Simulation summary

CoZn3 (space group No. 139), with the lattice vectors of CoPt3 by PBEsol+DMFT → electronic heat capacity coefficient γ 11.364 mJ/(mol K²)
Ca2LaNbO6 (space group No. 7) by r2SCAN meta-GGA → isochoric heat capacity (50 K) 34 J/(mol K), isochoric heat capacity (100 K) 90 J/(mol K), isochoric heat capacity (200 K) 165 J/(mol K), isochoric heat capacity (298 K) 201 J/(mol K), isochoric heat capacity (600 K) 235 J/(mol K), isochoric heat capacity (1000 K) 244 J/(mol K)
CoNi6Ta (space group No. 123) by r2SCAN meta-GGA → energy above hull 48 meV/atom, cohesive energy 5.20 eV/atom, states at Fermi level 0.74 per eV per atom, unenhanced Sommerfeld coefficient 14.00 mJ/(mol K²), density 10.82 g/cm³, formation energy with spin-orbit coupling -0.132 eV/atom
Fe5Ir3 (space group Cmmm) by r2SCAN meta-GGA → energy above hull 11 meV/atom, cohesive energy 5.76 eV/atom, states at Fermi level 0.30 per eV per atom, unenhanced Sommerfeld coefficient 5.60 mJ/(mol K²), density 13.46 g/cm³, formation energy with spin-orbit coupling -0.167 eV/atom
Co4GaSe8(001) (space group No. 216), 5.0 Å slab by PBEsol+DMFT → electronic heat capacity coefficient γ 53.52 mJ/(mol K²)
Mo2Nb2V3(10-11) (space group No. 166), 7.5 Å slab by PBEsol+DMFT → electronic heat capacity coefficient γ 21.140 mJ/(mol K²)
Pt12ZnGa3 (space group P4/mmm) by r2SCAN meta-GGA → energy above hull 19 meV/atom, cohesive energy 5.32 eV/atom, states at Fermi level 0.75 per eV per atom, unenhanced Sommerfeld coefficient 28.3 mJ/(mol K²), density 18.23 g/cm³, formation energy with spin-orbit coupling -0.403 eV/atom
AlNNb2 (space group No. 166) by PBEsol+DMFT → electronic heat capacity coefficient γ 6.820 mJ/(mol K²)
Cu3Ga6Y2 (space group No. 189) by r2SCAN meta-GGA → energy above hull 57 meV/atom, cohesive energy 3.81 eV/atom, states at Fermi level 0.50 per eV per atom, unenhanced Sommerfeld coefficient 13.1 mJ/(mol K²), density 6.77 g/cm³
orthorhombic Al6Mn by PBEsol+DMFT → electronic heat capacity coefficient γ 5.502 mJ/(mol K²)
La2PS (space group No. 123) by r²SCAN+rVV10 → energy above hull 1 meV/atom, cohesive energy 5.96 eV/atom, states at Fermi level 0.34 per eV per atom, unenhanced Sommerfeld coefficient 3.24 mJ/(mol K²), density 5.36 g/cm³
CoPd2Cu3Sn2 (space group Pmmm) by PBEsol+DMFT → electronic heat capacity coefficient γ 24.096 mJ/(mol K²)
AuLa2MnN (space group No. 123) by r2SCAN meta-GGA → energy above hull 30 meV/atom, cohesive energy 4.80 eV/atom, states at Fermi level 0.62 per eV per atom, unenhanced Sommerfeld coefficient 7.25 mJ/(mol K²), density 8.42 g/cm³, formation energy with spin-orbit coupling -0.951 eV/atom
Fe(C4H4N8)(SCN)2·2H2O (space group No. 2) by r²SCAN+rVV10 → isochoric heat capacity (50 K) 61 J/(mol K), isochoric heat capacity (100 K) 136 J/(mol K), isochoric heat capacity (200 K) 249 J/(mol K), isochoric heat capacity (298 K) 336 J/(mol K), isochoric heat capacity (600 K) 502 J/(mol K), isochoric heat capacity (1000 K) 597 J/(mol K)
CoCrSe3 (space group No. 36) by r2SCAN meta-GGA → energy above hull 102 meV/atom, cohesive energy 3.66 eV/atom, states at Fermi level 0.38 per eV per atom, unenhanced Sommerfeld coefficient 4.45 mJ/(mol K²), density 6.27 g/cm³
Ca2AlCrO5 (space group Ima2) by r²SCAN+U → isochoric heat capacity (50 K) 15.3 J/(mol K), isochoric heat capacity (100 K) 60.3 J/(mol K), isochoric heat capacity (200 K) 130.5 J/(mol K), isochoric heat capacity (298 K) 167.4 J/(mol K), isochoric heat capacity (600 K) 206.1 J/(mol K), isochoric heat capacity (1000 K) 217.8 J/(mol K)
tr3-CaSi2, temperature: melting, phases: both by ab initio molecular dynamics (r²SCAN+rVV10, at a learned potential's melting point) → heat of fusion by ab initio dynamics 76.5 kJ/mol, change of volume on melting 3.0 %, density of the melt at the calculated melting point, by ab initio dynamics 2.23 g/cm³, mean diffusion coefficient of the melt's atoms at the calculated melting point, by ab initio dynamics 2.0 10⁻⁵ cm²/s, density of states at the Fermi level of the melt at the calculated melting point, by ab initio dynamics 0.36 per eV and atom, volume of the crystal at the calculated melting point, by ab initio dynamics 23.23 Å³ per atom
CaCo2Si4Y (space group No. 38) by r2SCAN meta-GGA → energy above hull 50 meV/atom, cohesive energy 4.90 eV/atom, states at Fermi level 0.51 per eV per atom, unenhanced Sommerfeld coefficient 9.60 mJ/(mol K²), density 4.56 g/cm³
In2AsP (space group I-42d) by r²SCAN+rVV10 → vibrational entropy (50 K) 21.2 J/(mol K), vibrational entropy (100 K) 53.2 J/(mol K), vibrational entropy (200 K) 104.4 J/(mol K), vibrational entropy (298 K) 140.0 J/(mol K), vibrational entropy (600 K) 206.8 J/(mol K), vibrational entropy (1000 K) 257.2 J/(mol K)
BaCuGe2Ni (space group No. 119) by r2SCAN meta-GGA → energy above hull 62 meV/atom, cohesive energy 4.06 eV/atom, states at Fermi level 0.56 per eV per atom, unenhanced Sommerfeld coefficient 6.65 mJ/(mol K²), density 6.52 g/cm³
BaO5Zr2 (space group No. 12) by r2SCAN meta-GGA → isochoric heat capacity (50 K) 33.6 J/(mol K), isochoric heat capacity (100 K) 76.0 J/(mol K), isochoric heat capacity (200 K) 132.8 J/(mol K), isochoric heat capacity (298 K) 160.0 J/(mol K), isochoric heat capacity (600 K) 187.2 J/(mol K), isochoric heat capacity (1000 K) 195.2 J/(mol K)
Ca2MgS3 (space group No. 164) by r2SCAN meta-GGA → lowest optical phonon at the zone centre (negative if imaginary) 128.1 cm⁻¹, mean linear thermal expansion coefficient at 300 K 13.99 10⁻⁶/K, thermal expansion coefficient across the c axis at 300 K 14.26 10⁻⁶/K, thermal expansion coefficient along the c axis at 300 K 13.44 10⁻⁶/K, mean Grüneisen parameter at 300 K 1.570, heat capacity at constant pressure at 300 K 139.68 J/(mol K)
ordered Sc2BiSb0.5As0.5 (space group No. 10) by r²SCAN+rVV10 → energy above hull 32 meV/atom, cohesive energy 4.56 eV/atom, states at Fermi level 0.16 per eV per atom, unenhanced Sommerfeld coefficient 1.48 mJ/(mol K²), density 6.69 g/cm³, formation energy with spin-orbit coupling -1.080 eV/atom
CuNi2S4V (space group No. 111) by PBEsol+DMFT → electronic heat capacity coefficient γ 71.376 mJ/(mol K²)
CCoNa3O7P (space group No. 4) by r²SCAN+U → isochoric heat capacity (50 K) 42 J/(mol K), isochoric heat capacity (100 K) 114 J/(mol K), isochoric heat capacity (200 K) 188 J/(mol K), isochoric heat capacity (298 K) 226 J/(mol K), isochoric heat capacity (600 K) 283 J/(mol K), isochoric heat capacity (1000 K) 307 J/(mol K)
Ge2RuSm2 (space group No. 12) by r2SCAN meta-GGA → states at Fermi level 0.56 per eV per atom, unenhanced Sommerfeld coefficient 6.65 mJ/(mol K²), density 8.40 g/cm³, net moment without 4f moments 0.29 μB per formula unit
B2GeMgO6 (space group No. 148) by r2SCAN meta-GGA → isochoric heat capacity (50 K) 6 J/(mol K), isochoric heat capacity (100 K) 37 J/(mol K), isochoric heat capacity (200 K) 104 J/(mol K), isochoric heat capacity (298 K) 147 J/(mol K), isochoric heat capacity (600 K) 207 J/(mol K), isochoric heat capacity (1000 K) 232 J/(mol K)
AsHgInSe (space group No. 160) by r²SCAN, harmonic → ratio of the lowest phonon gap's upper edge to its lower (1 if there is no gap) by r2SCAN 1.11, zero-point energy by r2SCAN 22.6 meV per atom, vibrational entropy at 298 K by r2SCAN 180.4 J/(mol K)
MgMnO2 (space group R-3m) by r²SCAN+U, quasi-harmonic to first order, at constant pressure, with the electrons' part, if any → heat capacity at constant pressure at 300 K by r2SCAN+U 82.0 J/(mol K)
SrGe2O5 (space group P-1) by r2SCAN meta-GGA → isochoric heat capacity (50 K) 19.2 J/(mol K), isochoric heat capacity (100 K) 57.6 J/(mol K), isochoric heat capacity (200 K) 115.2 J/(mol K), isochoric heat capacity (298 K) 147.2 J/(mol K), isochoric heat capacity (600 K) 182.4 J/(mol K), isochoric heat capacity (1000 K) 192.8 J/(mol K)
Ti2FeCo2 (space group Immm), +1% uniaxial strain along [001] by PBEsol+DMFT → electronic heat capacity coefficient γ 37.825 mJ/(mol K²)
PbSe2 (space group No. 205) by r²SCAN+rVV10 → isochoric heat capacity (50 K) 44.7 J/(mol K), isochoric heat capacity (100 K) 62.1 J/(mol K), isochoric heat capacity (200 K) 70.8 J/(mol K), isochoric heat capacity (298 K) 72.9 J/(mol K), isochoric heat capacity (600 K) 74.4 J/(mol K), isochoric heat capacity (1000 K) 74.7 J/(mol K)